YPd4Ge2 [P42/mnm] was studied in r2SCAN meta-GGA, where its 4d-projected local density of states at the Fermi level per eV per yttrium atom equals 0.63, its 4d-projected local density of states at the Fermi level per eV per palladium atom equals 0.30, its 4s-projected local density of states at the Fermi level per eV per germanium atom equals 0.034 and its 4p-projected local density of states at the Fermi level per eV per germanium atom equals 0.50.

Within r2SCAN meta-GGA, SnIn3 [C2/m] is found to have a 5s-projected local density of states at the Fermi level per eV per indium atom of 0.13, a 5p-projected local density of states at the Fermi level per eV per indium atom of 0.27, a 5s-projected local density of states at the Fermi level per eV per tin atom of 0.091 and a 5p-projected local density of states at the Fermi level per eV per tin atom of 0.45.

Within r2SCAN meta-GGA, GaV4SiC2 [P-6m2] is found to have a 3d-projected local density of states at the Fermi level per eV per vanadium atom of 0.73, a 4s-projected local density of states at the Fermi level per eV per gallium atom of 0.001, a 4p-projected local density of states at the Fermi level per eV per gallium atom of 0.061, a 3p-projected local density of states at the Fermi level per eV per silicon atom of 0.19 and a 2p-projected local density of states at the Fermi level per eV per carbon atom of 0.037.

PdRh2Zr3 [Cmmm] was studied in r2SCAN meta-GGA, where its 4d-projected local density of states at the Fermi level per eV per zirconium atom equals 1.10, its 4d-projected local density of states at the Fermi level per eV per rhodium atom equals 0.63 and its 4d-projected local density of states at the Fermi level per eV per palladium atom equals 0.38.

Within r2SCAN meta-GGA, Sn4Pt3U3 [I-43d] is found to have a 6d-projected local density of states at the Fermi level per eV per uranium atom of 0.65, a 5f-projected local density of states at the Fermi level per eV per uranium atom of 1.45, a 5d-projected local density of states at the Fermi level per eV per platinum atom of 0.29, a 5s-projected local density of states at the Fermi level per eV per tin atom of 0.035 and a 5p-projected local density of states at the Fermi level per eV per tin atom of 0.50.

ZnPtMg2Sr [I4mm] was studied in r2SCAN meta-GGA, where its 4d-projected local density of states at the Fermi level per eV per strontium atom equals 0.58, its 5d-projected local density of states at the Fermi level per eV per platinum atom equals 0.14 and its 3d-projected local density of states at the Fermi level per eV per zinc atom equals 0.007.

Within r2SCAN meta-GGA, Zn3Cu2Ca [P6/mmm] is found to have a 3d-projected local density of states at the Fermi level per eV per calcium atom of 0.55, a 3d-projected local density of states at the Fermi level per eV per copper atom of 0.079 and a 3d-projected local density of states at the Fermi level per eV per zinc atom of 0.008.

BiLa4Te3 [I4/mmm] was studied in r2SCAN+rVV10, where its 5d-projected local density of states at the Fermi level per eV per lanthanum atom equals 0.81, its 4f-projected local density of states at the Fermi level per eV per lanthanum atom equals 0.19, its 6s-projected local density of states at the Fermi level per eV per bismuth atom equals 0.005, its 6p-projected local density of states at the Fermi level per eV per bismuth atom equals 0.12, its 5s-projected local density of states at the Fermi level per eV per tellurium atom equals 0.003 and its 5p-projected local density of states at the Fermi level per eV per tellurium atom equals 0.061.

LiPa2O5 [C2/c] was studied in r2SCAN meta-GGA, where its 6d-projected local density of states at the Fermi level per eV per protactinium atom equals 0.020, its 5f-projected local density of states at the Fermi level per eV per protactinium atom equals 0.98 and its 2p-projected local density of states at the Fermi level per eV per oxygen atom equals 0.012.

Within r2SCAN meta-GGA, Au4Mg6Ba [P-6m2] is found to have a 5d-projected local density of states at the Fermi level per eV per barium atom of 1.19 and a 5d-projected local density of states at the Fermi level per eV per gold atom of 0.050.

EuCuO2 [R-3m] was studied in r2SCAN+U, where its 5d-projected local density of states at the Fermi level per eV per europium atom equals 0.002, its 4f-projected local density of states at the Fermi level per eV per europium atom equals 0.37, its 3d-projected local density of states at the Fermi level per eV per copper atom equals 0.024 and its 2p-projected local density of states at the Fermi level per eV per oxygen atom equals 0.043.

Within r2SCAN meta-GGA, ordered FeAs0.5P0.5 [Pmc21] is found to have a 3d-projected local density of states at the Fermi level per eV per iron atom of 0.15, a 4s-projected local density of states at the Fermi level per eV per arsenic atom of 0.002, a 4p-projected local density of states at the Fermi level per eV per arsenic atom of 0.020 and a 3p-projected local density of states at the Fermi level per eV per phosphorus atom of 0.025.

In2Rh2Mg3 [R-3m] was studied in r2SCAN meta-GGA, where its 4d-projected local density of states at the Fermi level per eV per rhodium atom equals 0.62, its 5s-projected local density of states at the Fermi level per eV per indium atom equals 0.064 and its 5p-projected local density of states at the Fermi level per eV per indium atom equals 0.60.

Within r2SCAN meta-GGA, Ga3In6Zn [P21/c] is found to have a 3d-projected local density of states at the Fermi level per eV per zinc atom of 0.011, a 5s-projected local density of states at the Fermi level per eV per indium atom of 0.099, a 5p-projected local density of states at the Fermi level per eV per indium atom of 0.28, a 4s-projected local density of states at the Fermi level per eV per gallium atom of 0.078 and a 4p-projected local density of states at the Fermi level per eV per gallium atom of 0.29.

Within r2SCAN meta-GGA, IrAg2KF8 [P2/m] is found to have a 4d-projected local density of states at the Fermi level per eV per silver atom of 0.31, a 5d-projected local density of states at the Fermi level per eV per iridium atom of 0.39 and a 2p-projected local density of states at the Fermi level per eV per fluorine atom of 0.066.

Co3Fe [P4/mmm] was studied in r2SCAN meta-GGA, where its 3d-projected local density of states at the Fermi level per eV per iron atom equals 0.45 and its 3d-projected local density of states at the Fermi level per eV per cobalt atom equals 0.55.

Within r2SCAN meta-GGA, AlIn5Sr [P4/mmm] is found to have a 4d-projected local density of states at the Fermi level per eV per strontium atom of 0.29, a 5s-projected local density of states at the Fermi level per eV per indium atom of 0.094, a 5p-projected local density of states at the Fermi level per eV per indium atom of 0.33 and a 3p-projected local density of states at the Fermi level per eV per aluminum atom of 0.15.

InYb2LiGe2 [Pnma] was studied in r2SCAN meta-GGA, where its 5d-projected local density of states at the Fermi level per eV per ytterbium atom equals 0.094, its 4f-projected local density of states at the Fermi level per eV per ytterbium atom equals 0.30, its 5s-projected local density of states at the Fermi level per eV per indium atom equals 0.011, its 5p-projected local density of states at the Fermi level per eV per indium atom equals 0.034, its 4s-projected local density of states at the Fermi level per eV per germanium atom equals 0.005 and its 4p-projected local density of states at the Fermi level per eV per germanium atom equals 0.060.

CuIrCa2 [Amm2] was studied in r2SCAN meta-GGA, where its 3d-projected local density of states at the Fermi level per eV per calcium atom equals 0.19, its 5d-projected local density of states at the Fermi level per eV per iridium atom equals 0.48 and its 3d-projected local density of states at the Fermi level per eV per copper atom equals 0.14.

Ti2AgAl [P4/mmm] was studied in r2SCAN meta-GGA, where its 3d-projected local density of states at the Fermi level per eV per titanium atom equals 0.88, its 4d-projected local density of states at the Fermi level per eV per silver atom equals 0.091 and its 3p-projected local density of states at the Fermi level per eV per aluminum atom equals 0.27.

Within r2SCAN meta-GGA, LuCo4B4 [P42/nmc] is found to have a 5d-projected local density of states at the Fermi level per eV per lutetium atom of 0.26, a 4f-projected local density of states at the Fermi level per eV per lutetium atom of 0.003, a 3d-projected local density of states at the Fermi level per eV per cobalt atom of 0.49 and a 2p-projected local density of states at the Fermi level per eV per boron atom of 0.14.

In2Co2Zr3 [Cmmm] was studied in r2SCAN meta-GGA, where its 4d-projected local density of states at the Fermi level per eV per zirconium atom equals 0.51, its 3d-projected local density of states at the Fermi level per eV per cobalt atom equals 0.37, its 5s-projected local density of states at the Fermi level per eV per indium atom equals 0.025 and its 5p-projected local density of states at the Fermi level per eV per indium atom equals 0.17.

Al3Ga2Ag6 [R-3m] was studied in r2SCAN meta-GGA, where its 4d-projected local density of states at the Fermi level per eV per silver atom equals 0.058, its 4s-projected local density of states at the Fermi level per eV per gallium atom equals 0.12, its 4p-projected local density of states at the Fermi level per eV per gallium atom equals 0.34 and its 3p-projected local density of states at the Fermi level per eV per aluminum atom equals 0.30.

Within r2SCAN meta-GGA, YCuGa3 [I4mm] is found to have a 4d-projected local density of states at the Fermi level per eV per yttrium atom of 0.43, a 3d-projected local density of states at the Fermi level per eV per copper atom of 0.062, a 4s-projected local density of states at the Fermi level per eV per gallium atom of 0.023 and a 4p-projected local density of states at the Fermi level per eV per gallium atom of 0.18.